DFT-r2SCAN gives pyrochlore Ir₂Bi₂O₇ a cell volume of 1104 Å³ and a number of atoms in the cell of 88.
DFT-PBEsol gives GaSc₂N₃ (P6₃/mmc) a conventional cell volume of 149.2 Å³, a number of formula units Z of 2 and a volume per atom of 12.44 Å³.
DFT (LDA) gives zinc-blende BP (F-43m) a volume of the conventional unit cell of 92.23 Å³ and a number of atoms in the cell of 8.
DFT-r2SCAN gives AlCoNi₂Li₄O₈ (P-1) a unit cell volume (Z = 1) of 130.7 Å³.